{"compound": "crystalline W3YC4 gate on a-Al2O3, interfacial oxygen 4.5 nm⁻²", "method": "r2SCAN", "remark": "a learned potential made the glass; this method failed its lab check", "eWF [eV]": 4.134}
{"compound": "Cs3Sm2TbS6", "space_group": "C2/m", "method": "r2SCAN+rVV10 shifted to the HSE06 gap", "remark": "4f levels left out", "lowest photon energy with direct absorption coefficient α_dir ≥ 1 μm⁻¹ [eV]": 3.48, "theoretical offset of the absorption onset above the band gap [eV]": 0.49, "lowest photon energy with direct absorption coefficient α_dir ≥ 10 μm⁻¹ [eV]": 3.64, "optical absorption coefficient for vertical transitions at a wavelength of 589 nm [per μm]": 0.00, "ideal solar cell efficiency for a 0.5 μm thick absorber with direct absorption only [%]": 1.2}
{"compound": "ZrCu3", "space_group": "P63/mmc", "system": "(0001) surface, 4.2 Å film", "method": "HSE06", "workfunction [eV]": 3.93}
{"compound": "CdSnSiO5", "space_group": "C2/c", "system": "ε = -2.4% along [001], all other strain components zero", "method": "PBEsol", "E_strained − E_unstrained [meV atom⁻¹]": 4.463, "uniaxial tensile stress (negative in compression) [GPa]": -4.967}
{"compound": "Y3RuAl3Ge2", "space_group": "P-62m", "method": "r2SCAN", "mean atoms-in-molecules (AIM) basin volume for Y [Å3]": 15.6, "mean atoms-in-molecules (AIM) basin volume for Ru [Å3]": 34.2, "mean atoms-in-molecules (AIM) basin volume for Al [Å3]": 12.1, "mean atoms-in-molecules (AIM) basin volume for Ge [Å3]": 30.4}
{"compound": "SrAu2(SO4)4", "space_group": "C2/c", "method": "r2SCAN shifted to the HSE06 gap", "index of refraction at 589 nm for light polarized perpendicular to the ab-plane": 1.63, "index of refraction along a at a wavelength of 589 nm": 1.89, "refractive index along the b axis at 589 nm": 1.95}
{"compound": "PbZn2F6", "space_group": "P-31m", "method": "r2SCAN shifted to the HSE06 gap with spin–orbit coupling", "lowest photon energy with direct absorption coefficient α_dir ≥ 1 μm⁻¹ [eV]": 5.70, "theoretical offset of the absorption onset above the band gap [eV]": 0.34, "lowest photon energy with direct absorption coefficient α_dir ≥ 10 μm⁻¹ [eV]": 5.81, "optical absorption coefficient for vertical transitions at a wavelength of 589 nm [per μm]": 0.00, "ideal solar cell efficiency for a 0.5 μm thick absorber with direct absorption only [%]": 0.0}
{"compound": "C11H12F3NO2", "space_group": "P21", "method": "r2SCAN+rVV10 shifted to the HSE06 gap", "lowest photon energy with direct absorption coefficient α_dir ≥ 1 μm⁻¹ [eV]": 5.40, "theoretical offset of the absorption onset above the band gap [eV]": 0.22, "lowest photon energy with direct absorption coefficient α_dir ≥ 10 μm⁻¹ [eV]": 5.43, "optical absorption coefficient for vertical transitions at a wavelength of 589 nm [per μm]": 0.00, "ideal solar cell efficiency for a 0.5 μm thick absorber with direct absorption only [%]": 0.0}
{"compound": "Tb3CuSnS7", "space_group": "P63", "method": "r2SCAN", "α_e": 1.40, "E_b (electron polaron) [meV]": 46, "polaron mass for electrons [m_0]": 0.97, "hole Fröhlich coupling constant": 1.56, "polaron binding energy for holes [meV]": 51, "polaronic hole mass [m_0]": 1.3}
{"compound": "V2ReMn", "space_group": "Fm-3m", "method": "r2SCAN", "mean atomic volume [A^3/atom]": 13.5}
{"compound": "LaZrTaN3", "space_group": "P21/m", "method": "r2SCAN", "elastic constant C46 [GPa]": -6.3}
{"compound": "Rb2YUS4", "space_group": "P2/m", "method": "r2SCAN+rVV10", "theoretical energy gap for the semiconducting spin direction [eV]": 2.93}
{"compound": "CrWN2", "space_group": "R3m", "system": "(11-20) surface plane, 4.3-Å-thick slab", "method": "r2SCAN", "remark": "not the ground state; doubtful", "highest spin magnetic moment among all atomic sites [μ_B]": 2.973}
{"compound": "β2-Na2ThF6", "method": "r2SCAN", "highest thickness-shear piezoelectric coupling K² [%]": 3.3, "max. e31,f (clamped film) [C m⁻²]": 0.35, "max. energy harvesting FoM [GPa]": 2.1}
{"compound": "Ba4Sb2SiS11", "space_group": "Cmc21", "method": "r2SCAN+rVV10", "barium 5p occupation number per atom": 6.0, "centroid of the occupied Ba 5p PDOS (E_VBM = 0) [eV]": -12.59, "antimony 5s occupation number per atom": 1.8, "centroid of the occupied Sb 5s PDOS (E_VBM = 0) [eV]": -8.37, "antimony 5p occupation number per atom": 2.5, "silicon 3p occupation number per atom": 2.3}
{"compound": "IrPTe", "space_group": "Pbca", "system": "Te vacancy", "method": "r2SCAN with HSE06 band edges", "remark": "further charges may be stable", "number of unpaired electrons per defect of charge +1": 1, "number of unpaired electrons per defect of charge 0": 0.00, "number of unpaired electrons per defect of charge -1": 1}